compound & symmetry & theory & plasmonic quality −ε1/ε2 at 633 nm & sunlight absorbed by an opaque piece [%] & daylight through a 10 nm film [%] & width of hyperbolic range [eV] & mean interband ε2 from 800 to 2500 nm \\
\hline
La2Ag2GeSi & P3m1 & r²SCAN & 0.05 & 48 & 30 & 0.00 & 20 \\